With PET-MAD-S 1.6 (machine-learned potential), we obtain for cubic Sn (space group Ia-3, cubic) a unit cell volume of 515.1 Å³ and a number of atoms in the cell of 16. Calculations on orthorhombic CaRh₂PtB₂ (space group Cmmm, orthorhombic) with r2SCAN yield a unit cell volume of 160.0 Å³ and a number of formula units Z of 2. With PBEsol, we obtain for monoclinic Ca₂RuPtO₆ (space group C2/m, monoclinic) a unit cell volume of 222.5 Å³ and a number of formula units Z of 2. Calculations on orthorhombic InSbSe₃ (space group Cmc2₁, orthorhombic) with rVV10 yield a unit cell volume of 558.3 Å³ and a number of atoms in the cell of 20. Calculations on CoNi3GeSi3 (space group Pm) with GFN1-xTB (tight binding) (remark: doubtful: it relaxed to a cell whose proportions differ from the given one's by over 8%) yield a unit cell volume of 105.9 Å³ and a number of formula units Z of 1. With PBEsol, we obtain for RuCoSi2 (space group P21) a unit cell volume of 94.98 Å³ and a number of atoms in the cell of 8. Calculations on orthorhombic YMn₃Co₂ (space group Cmmm, orthorhombic) with r2SCAN yield a unit cell volume of 185.5 Å³ and a number of formula units Z of 2. Calculations on tetragonal Sr₂CoSi₂O₇ (space group P-42₁m, tetragonal) with r2SCAN+U yield a unit cell volume (24 atoms) of 333.6 Å³. With rev-vdW-DF2, we obtain for Ti2Zr2S7Se (space group P3m1) a unit cell volume of 250.7 Å³ and a number of formula units Z of 1. With r2SCAN, we obtain for orthorhombic Li₂BeCl₄ (space group Pnma, orthorhombic) a unit cell volume of 527.2 Å³ and a number of formula units Z of 4. Calculations on monoclinic YLuGe₂O₇ (space group C2, monoclinic) with r2SCAN yield a unit cell volume (22 atoms) of 304.9 Å³. With r2SCAN, we obtain for cubic ZrTiFe₄ (space group F-43m, cubic) a unit cell volume of 338.4 Å³ and a number of formula units Z of 4. With PBEsol, we obtain for tetragonal Zr₂NbC₂N (space group I4/mmm, tetragonal) a unit cell volume (12 atoms) of 142.9 Å³. Calculations on monoclinic Dy₂RuGe₂ (space group C2/m, monoclinic) with r2SCAN yield a unit cell volume of 409.0 Å³, a number of formula units Z of 4 and a volume per atom of 20.45 Å³. Calculations on wurtzite BeSe with GFN1-xTB (tight binding) yield a unit cell volume of 68.15 Å³, a number of formula units Z of 2 and a volume per atom of 17.04 Å³. With LDA, we obtain for monoclinic ordered MoS₀.₅Te₀.₇₅Se₀.₇₅ (space group Pm, monoclinic) a unit cell volume of 248.4 Å³, a number of atoms in the cell of 12 and a volume per atom of 20.70 Å³. Calculations on Na2LiInCl6 (space group R3) with PET-MAD-S 1.6 (machine-learned potential) yield a unit cell volume (hexagonal axes, 30 atoms) of 753.5 Å³. With HSE06, we obtain for Ag2CoSnS4 (space group I-42m) a unit cell volume (16 atoms) of 368.4 Å³. With r2SCAN, we obtain for tetragonal LiInSiTe₄ (space group I-4, tetragonal) a unit cell volume (14 atoms) of 480.1 Å³. Calculations on monoclinic Ag₈In₃ (space group C2/m, monoclinic) with r2SCAN+D3(BJ)-ATM yield a unit cell volume of 400.7 Å³, a number of formula units Z of 2 and a volume per atom of 18.21 Å³. With PET-OMAD-S (machine-learned potential), we obtain for Ba4AgAuO6 (space group Cmcm) a unit cell volume (48 atoms) of 860.9 Å³. With r2SCAN, we obtain for orthorhombic SrFeO₂Cl (space group Pnna, orthorhombic) a unit cell volume of 335.2 Å³ and a number of atoms in the cell of 20. Calculations on tetragonal Hf₂InSb₃ (space group P-4m2, tetragonal) with r2SCAN yield a unit cell volume of 141.4 Å³ and a number of formula units Z of 1. Calculations on orthorhombic Sb₃GaN₂As₂ (space group Amm2, orthorhombic) with PET-OMAD-S (machine-learned potential) yield a unit cell volume of 310.0 Å³ and a number of atoms in the cell of 16. Calculations on rhombohedral RbCd₄P₂As (space group R-3m, rhombohedral) with r2SCAN+rVV10 yield a unit cell volume (hexagonal axes, Z = 3) of 612.3 Å³. Calculations on orthorhombic ZnIn₂SnSb₄ (space group Amm2, orthorhombic) with r2SCAN yield a unit cell volume of 534.0 Å³ and a number of atoms in the cell of 16. Calculations on Sr2HfSnO6 (space group I4/m) with LDA yield a unit cell volume (Z = 2) of 260.7 Å³ and a volume per atom of 13.04 Å³. Calculations on KLu2NbO6 (space group R3) with OFR2 yield a unit cell volume (hexagonal axes, 30 atoms) of 416.6 Å³. With PBEsol, we obtain for L11 CoPt (space group R-3m) a unit cell volume (hexagonal axes, Z = 3) of 78.30 Å³. Calculations on tetragonal BaSeS₂ (space group P-42₁m, tetragonal) with PBE yield a unit cell volume (8 atoms) of 209.9 Å³ and a volume per atom of 26.24 Å³. With LDA, we obtain for orthorhombic Ba₂Zn₂Al (space group Immm, orthorhombic) a unit cell volume of 271.6 Å³, a number of formula units Z of 2 and a volume per atom of 27.16 Å³. With r2SCAN, we obtain for Y2Fe2Ga2C (space group C2/m) a unit cell volume of 235.8 Å³, a number of formula units Z of 2 and a volume per atom of 16.84 Å³.